Calculations on tetragonal GaPd2SbZr2 [I-42d] with r2SCAN meta-GGA yield a dimensionless Fröhlich hole–phonon coupling constant of 0.234, a binding energy E_pol of a hole polaron of 6.2 meV and an average LO phonon energy of 27 meV. Calculations on double perovskite La2O6TiZn with r2SCAN meta-GGA yield a dimensionless Fröhlich hole–phonon coupling constant of 2.62, a binding energy E_pol of a hole polaron of 191 meV, a m_pol (holes) of 1.9 m0 and an average LO phonon energy of 71 meV.